First-principles data

H₆KLiNaRh [F4̄3m, cubic]
functional: HSE
volume of the conventional unit cell: 429.7 Å³
number of atoms in the cell: 40

Sc2AlGaO6 [R3]
functional: GGA-PBE
volume of the conventional unit cell (hexagonal axes): 316.7 Å³
number of atoms in the cell: 30

CaO₁₂P₃V₂ [C2, monoclinic]
functional: r2SCAN+U
unit cell volume (Z = 4): 910.1 Å³

cubic cesium antimonide
functional: GGA-PBE
volume of the unit cell (16 atoms): 817.6 Å³

orthorhombic tridymite (SiO2) [C2221]
functional: rigid-ion Morse (force field)
unit cell volume (24 atoms): 364.5 Å³
volume per atom: 15.19 Å³

Cs₂HfO₃ [Cmcm, orthorhombic]
functional: r²SCAN
unit cell volume (Z = 4): 516.7 Å³

KI2 [R-3m]
functional: GGA-PBEsol
volume of the unit cell (hexagonal axes, 18 atoms): 972.9 Å³

In2B3P5 [Imm2]
functional: r²SCAN
unit cell volume: 323.4 Å³
number of formula units Z: 2

Co₂Ga₃Nb₃ [P6̄2m, hexagonal]
functional: HSE
cell volume (Z = 1): 121.3 Å³

AlCuMg₁₄O₁₆ [Pmmm, orthorhombic]
functional: HSE
volume of the conventional unit cell: 296.6 Å³
number of formula units Z: 1
volume per atom: 9.270 Å³

Mg₂Na₃O₆Sb [C2/m, monoclinic]
functional: r²SCAN
unit cell volume (Z = 2): 263.3 Å³
volume per atom: 10.97 Å³

rock-salt hafnium nitride
functional: r²SCAN
unit-cell volume: 92.64 Å³
number of formula units Z: 4
volume per atom: 11.58 Å³

Mg₂Pb₅S₅Se₂ [R3m, rhombohedral]
functional: GGA-PBEsol
volume of the conventional unit cell (hexagonal axes, 42 atoms): 1014 Å³

BaF₆Pb₂ [Immm, orthorhombic]
functional: GGA-PBEsol
unit cell volume (Z = 2): 320.4 Å³

Ag3SbO4 [P-43n]
functional: LDA
volume of the conventional unit cell (Z = 2): 231.6 Å³

La₂PdSi₃ [Fmmm, orthorhombic]
functional: r²SCAN
cell volume (Z = 8): 1059 Å³
volume per atom: 22.06 Å³